Calculated properties

| Formula | Symmetry | Method | Result |
|---|---|---|---|
| RbTlMnCl₄ | P2₁/m, #11 | r2SCAN+U+rVV10 | mean Rb Bader volume 27.4 Å³; mean Tl Bader volume 32.2 Å³; mean Mn Bader volume 13.5 Å³; mean Cl Bader volume 33.5 Å³ |
| V₂Co₂Pd | P4/mbm, #127 | r²SCAN | mean V Bader volume 9.5 Å³; mean Co Bader volume 12.8 Å³; mean Pd Bader volume 16.7 Å³ |
| Ag₅RhBr₁₂ | C2/m, #12 | r2SCAN+rVV10 | mean Ag Bader volume 18.1 Å³; mean Rh Bader volume 14.4 Å³; mean Br Bader volume 30.7 Å³ |
| Ba2LaTaO6 | Fm-3m | r²SCAN | mean Ba Bader volume 24.6 Å³; mean La Bader volume 17.3 Å³; mean Ta Bader volume 8.8 Å³; mean O Bader volume 14.8 Å³ |
| Ti₂ON | P4/mmm, #123 | r²SCAN | mean Ti Bader volume 8.2 Å³; mean O Bader volume 10.1 Å³; mean N Bader volume 11.7 Å³ |
| C₁₄H₂₄LiP | P1̄, #2 | r2SCAN+rVV10 | mean Li Bader volume 3.9 Å³; mean C Bader volume 10.9 Å³; mean P Bader volume 7.0 Å³; mean H Bader volume 6.8 Å³ |
| BiMgSc₂O₆ | R3, #146 | r²SCAN | mean Bi Bader volume 15.7 Å³; mean Mg Bader volume 5.0 Å³; mean Sc Bader volume 8.5 Å³; mean O Bader volume 14.2 Å³ |
| CaSe2 | I4/mcm | r²SCAN | mean Ca Bader volume 13.8 Å³; mean Se Bader volume 29.9 Å³ |